First-principles data

r²SCAN gives Sr5Zn (P4/mmm) an elastic modulus c11 of 32.8 GPa, an elastic modulus c12 of 1.6 GPa, an elastic modulus c13 of 10.1 GPa, an elastic modulus c33 of 26.4 GPa, an elastic modulus c44 of 10.2 GPa and an elastic modulus c66 of 4.9 GPa.
r²SCAN+rVV10 gives the (010) surface of Hg2ZnTe3 (Cc) (ending in Te over HgZnTe) a surface energy per unit area of 0.3 J m-2.